Calculated properties

Compound  Space group  Method  Result
rhombohedral NbMo2C2  R-3m, #166  LDA  cell volume V (hexagonal axes) 175.3 Å³; number of formula units Z 3
trigonal BaMgAu2Al2  P-3m1, #164  PBEsol  cell volume V (6 atoms) 135.8 Å³